Simulation summary

At the r²SCAN+rVV10 level, P6_3mc AlN(0001)A on P-6m2 GaSe(0001) shows a work of separation W_sep of 0.973 J/m², a shortest film–substrate distance of 1.96 Å and an interface dipole of -0.420 eV. According to r2SCAN meta-GGA, Pd2CuSn [P4/mmm] has a min. optical phonon freq. at Γ (imag. as negative) of 93.49 cm⁻¹.